DFT results

When Co$_{4}$NiTe$_{10}$ (space group Pnnm) is calculated with DFT (r2SCAN), the volume of the unit cell (30 atoms) is 680.7 Å³. We ran DFT-PBE on ScNbO4 (space group P-4m2) and found that its volume of the unit cell (Z = 1) is 64.76 Å³ and its volume per atom is 10.79 Å³. We ran r2SCAN+rVV10 on CdMg$_{3}$S$_{4}$ (space group Pm$\bar{3}$m) and found that its volume of the unit cell is 145.8 Å³ and its number of formula units Z is 1. We ran DFT-PBEsol on Sn$_{2}$LaKO$_{6}$ (space group P4/mmm) and found that its volume of the unit cell (Z = 1) is 134.0 Å³. We ran DFT-PBE on Cu6PtGa (space group P4/mmm) and found that its volume of the unit cell is 103.5 Å³ and its number of atoms in the cell is 8. When MoNiAg2Al6 (space group Amm2) is calculated with PET-MAD-S 1.6 (machine-learned potential), the volume of the unit cell is 300.9 Å³ and the number of formula units Z is 2. We ran DFT (r2SCAN) on CrHfSi (space group Pnma) and found that its volume of the unit cell (12 atoms) is 189.8 Å³. We ran PET-OMAD-S (machine-learned potential) on NaAu3Co4O8 (space group Imm2) and found that its volume of the unit cell (Z = 2) is 344.9 Å³.